* TaSi4C5 (No. 156): GGA-PBE cell volume (Z = 1) 113.6 Å³
* dolomite-type BaTi(BO3)2: r²SCAN+rVV10 conventional cell volume (hexagonal axes) 355.5 Å³, number of formula units Z 3, volume per atom 11.85 Å³
* MnNi4Zn3 (No. 166): r²SCAN unit-cell volume (hexagonal axes) 282.0 Å³, number of formula units Z 3, volume per atom 11.75 Å³
* Fe2Ni (No. 67): EAM (force field) volume of the unit cell 139.5 Å³, number of atoms in the cell 12
* HfTaPtSe6 (No. 156): rVV10 unit cell volume 214.6 Å³, number of formula units Z 1
* Ir2CoAl4 (R-3m): r²SCAN conventional cell volume (hexagonal axes) 299.5 Å³, number of formula units Z 3, volume per atom 14.26 Å³
* Fe2Co3Ni3 (No. 99): EAM (force field) unit cell volume 89.40 Å³, number of formula units Z 1, volume per atom 11.18 Å³
* hcp Nb: DFT-LDA conventional cell volume (2 atoms) 35.05 Å³
* CrWCl6 (No. 189): r²SCAN+U+rVV10 unit cell volume 389.9 Å³, number of atoms in the cell 16
* FeCo3PtNi3 (No. 115): MACE-MPA-0 (machine-learned potential) unit cell volume 94.30 Å³, number of formula units Z 1
* In2AlSb3 (Cm): r²SCAN cell volume 314.6 Å³, number of formula units Z 2
* Ca2Mg2AsSe2Cl (No. 44): PBE0 cell volume V 378.7 Å³, number of atoms in the cell 16, volume per atom 23.67 Å³
* Co3O5F (No. 10): r²SCAN+U unit cell volume 157.5 Å³, number of formula units Z 2
* mullite-type Bi2Fe4O9: optB86b-vdW cell volume (30 atoms) 402.6 Å³
* MoCu2Al (No. 123): r²SCAN volume of the conventional unit cell 52.28 Å³, number of formula units Z 1, volume per atom 13.07 Å³
* LiUN2 (I41/amd): PET-OMat-S (machine-learned potential) unit cell volume 213.0 Å³, number of atoms in the cell 16, volume per atom 13.31 Å³
* ordered Hf0.5Ti0.5Si (No. 5): OFR2 conventional cell volume 125.9 Å³, number of atoms in the cell 8
* Sc3InAl2N6 (Amm2): PET-OMAD-S (machine-learned potential) volume of the conventional unit cell (Z = 2) 253.1 Å³
* pyrochlore Y2Mn2O7: r²SCAN+U unit cell volume 974.2 Å³, number of formula units Z 8
* BaAs2Te4 (No. 166): r²SCAN+rVV10 volume of the conventional unit cell (hexagonal axes, 21 atoms) 666.7 Å³
* MgHf2Zn3 (P4/mmm): r²SCAN conventional cell volume 104.9 Å³, number of atoms in the cell 6
* SiC3P4O12N8H20 (No. 1): HSE06+D3 unit-cell volume 458.4 Å³, number of formula units Z 1
* WCu (No. 2): r²SCAN conventional cell volume (4 atoms) 55.71 Å³, volume per atom 13.93 Å³
* BeCuAgSnTe4 (No. 82): HSE volume of the conventional unit cell 458.3 Å³, number of formula units Z 2, volume per atom 28.64 Å³
* Gd2Ag2In (P4/mbm): PET-OMat-S (machine-learned potential) cell volume V (Z = 2) 252.5 Å³
* In3GaP2As2 (No. 38): MACE-MPA-0 (machine-learned potential) cell volume V (16 atoms) 426.9 Å³, volume per atom 26.68 Å³
* SrMgCoH6 (No. 129): r²SCAN unit-cell volume 163.4 Å³, number of atoms in the cell 18
* NaGeH (No. 11): r²SCAN volume of the conventional unit cell 105.2 Å³, number of atoms in the cell 6
* SrGaPO (No. 156): GGA-PBEsol unit cell volume (4 atoms) 76.97 Å³, volume per atom 19.24 Å³
* CsKFe2O4 (C2221): r²SCAN volume of the unit cell (32 atoms) 559.0 Å³, volume per atom 17.47 Å³
* Co6NiGe4 (No. 156): HSE (remark: doubtful) conventional cell volume 138.1 Å³, number of atoms in the cell 11
* cubic double perovskite Sr2CrSbO6: r²SCAN+U unit-cell volume (Z = 4) 490.8 Å³